First-principles data

r2SCAN predicts that LiBaPuO5 in C2/c has a formation energy of -2.66 eV/atom.
LDA predicts that MgSn4Se5 in I4/m (remark: doubtful: it includes the strain energy of another functional's geometry) has a formation energy of -0.55 eV/atom.